Computed values

Sr6Zn2N in P21/c
functional: DFT (r2SCAN)
number of electrons in occupied 3d states per Zn atom: 10
centroid of the occupied Zn 3d PDOS (EF = 0): -7.15 eV
number of electrons in occupied 2p states per N atom: 4.9
centroid of the occupied N 2p PDOS (EF = 0): -2.21 eV

LaSi3N5 in P212121
functional: DFT (r2SCAN)
shear modulus of elasticity: 102 GPa
elastic modulus: 257 GPa
observed: Young's modulus 246 GPa (ceramic)

La4NS3Cl3 in P63mc
functional: DFT (r2SCAN)
remark: signs depend on the cell's orientation
SHG coefficient d33: 8.51 pm/V
SHG coefficient d31: -1.83 pm/V

Ta3V3In2 in I4mm
functional: DFT-PBEsol
elastic stiffness c33: 215.1 GPa
elastic stiffness c44: 93.34 GPa
Poisson's ratio (Voigt–Reuss–Hill average): 0.283
polycrystalline P-wave velocity: 4.787 km s⁻¹
polycrystalline transverse sound velocity: 2.633 km s⁻¹
θD^el: 341.5 K

Pnma PtGe(011) on Pbam Pb3O4(110)
functional: r2SCAN+rVV10
remark: this method failed a lab check: work of separation
interface separation energy: 1.21 J/m^2

MgCu2SiSe4 in Pmn21, Mn substituting for Cu, 1 in 8
functional: r2SCAN+rVV10
total magnetization of the cell: 4.074 μ_B
highest spin magnetic moment among all atomic sites: 4.058 μ_B

rutile SnO2
functional: r2SCAN for the defects, against the other code's G0W0 band edges
p-type limit of EF − EV(G0W0): 1.01 eV
n-type doping limit below the G0W0 CBM: -2.48 eV

BaTiGeO5 in C2/c, holes in the valence band
functional: r2SCAN with spin–orbit coupling
peak relaxation-time-normalized power factor at 300 K: 20 ×10¹⁰ W/(m K² s)
peak relaxation-time-normalized power factor at 600 K: 24 ×10¹⁰ W/(m K² s)
peak relaxation-time-normalized power factor at 900 K: 24 ×10¹⁰ W/(m K² s)

Sr2MgP2 in Cmc21
functional: hybrid DFT (HSE06)
computed band-gap energy: 1.97 eV

Sr2ZnO2I2 in C2/m
functional: DFT (LDA)
heat of formation: -2.44 eV atom⁻¹

C3H5F5N2Ti in P-1
functional: r2SCAN+rVV10
number of electrons in occupied 3d states per Ti atom: 1.7
mean energy of the filled titanium 3d states measured from the valence band edge: -5.05 eV
number of electrons in occupied 2p states per C atom: 2.7
mean energy of the filled carbon 2p states measured from the valence band edge: -4.90 eV
number of electrons in occupied 2p states per N atom: 3.6
mean energy of the filled nitrogen 2p states measured from the valence band edge: -6.26 eV

InF(101) slab in P4/nmm, outermost layer F, subsurface In
functional: r2SCAN+rVV10
specific surface energy: 0.34 J/m^2

Ca7MgCd2O10 in Cm, carriers: electrons
functional: hybrid DFT (HSE06)
HSE06 electron effective mass along the lightest direction: 0.39 m_0
HSE06 conduction-band effective mass in the heavy-mass direction: 0.42 m_0
assured electron density-of-states effective mass (HSE06): 0.40 m_0
HSE06 Fermi surface complexity factor for electrons: 1
assured electron complexity factor (HSE06): 1
smallest HSE06 direct gap between the first and second conduction bands near the band edge: 1.27 eV

Y3Mg3Pd2Zn in P-62m
functional: DFT (r2SCAN)
unscreened Drude plasma frequency ħω_p: 3.92 eV
minimum Drude plasma frequency over polarization directions: 2.90 eV
lowest-energy plasmon: 12.03 eV
Q_LSP (−ε′/ε″) at 633 nm: 0.50
solar absorptivity of the opaque material: 34 %
visible light transmittance of a 10 nm film: 29 %

Co2NbSi2 in I4/mmm
functional: PET-OMat-S (machine-learned potential)
lowest optical-branch frequency at the BZ center (negative for an imaginary mode): 143.6 1/cm

La2Mg3Cu2Al in Cm
functional: DFT (r2SCAN)
average Bader volume of La: 26.6 Å3
average Bader volume of Mg: 11.8 Å3
average Bader volume of Cu: 33.0 Å3
average Bader volume of Al: 24.8 Å3

Dion–Jacobson layered perovskite CsLaNb2O7
functional: DFT (r2SCAN)
nearest-neighbour bond length d(Nb–O): 1.77 Å
nearest-neighbour bond length d(La–O): 2.69 Å
nearest-neighbour bond length d(Cs–O): 3.21 Å

Ta5Pt(010) slab in Cmmm, 6.7 Å slab
functional: DFT (r2SCAN)
average DOS within approximately ±0.2 eV of the Fermi level: 1.160 states/eV per atom

BeCN2 in Cm
functional: r2SCAN+rVV10
C11: 38.6 GPa
C12: 12.7 GPa
C13: 62.3 GPa
C22: 775 GPa
C23: 129 GPa
C33: 635 GPa

Al6As5Sb in Pmm2, neutral Al-on-Sb antisite, 72-atom cell, from the pure elements
functional: DFT (r2SCAN)
remark: doubtful
formation energy: 2.72 eV

LaCu3Zn2 in P6/mmm
functional: DFT (r2SCAN)
main component Vzz of the EFG tensor at La: 3.77 ×10²¹ V/m²
La quadrupolar asymmetry parameter ηQ: 0.00
modulus of the lanthanum nuclear quadrupole coupling e²Qq/h: 18.8 MHz
highest NQR transition frequency for La: 4.02 MHz
main component Vzz of the EFG tensor at Cu: 2.08 ×10²¹ V/m²
Cu quadrupolar asymmetry parameter ηQ: 0.40

CaBiO3 in R3
functional: DFT (r2SCAN)
remark: signs depend on the cell's orientation
SHG coefficient d33: 21.2 pm/V
SHG coefficient d11: -6.98 pm/V
SHG coefficient d22: -5.18 pm/V
SHG coefficient d31: -3.03 pm/V

Pd2InAl in P4/mmm
functional: hybrid DFT (HSE06)
average DOS within approximately ±0.2 eV of the Fermi level: 0.273 states/eV per atom

BaRh2Zn(10-10) slab in R-3m, 7.7 Å slab
functional: DFT (r2SCAN)
specific surface energy: 1.27 J/m^2